DFT results

| formula | symmetry | theory | result |
|---|---|---|---|
| Al3 B1 N4 | P3m1, No. 156 | LDA | unit-cell volume 73.50 Å³; number of formula units Z 1 |
| Fe3Co2Ni | P4/mmm | EAM (force field) | volume of the conventional unit cell 68.55 Å³; number of formula units Z 1 |
| half-Heusler HfRhAs | - | r²SCAN | unit cell volume (12 atoms) 220.0 Å³ |
| tantalum vanadium carbide TaV2C2 | R-3m, No. 166 | LDA | unit cell volume (hexagonal axes) 160.8 Å³; number of formula units Z 3 |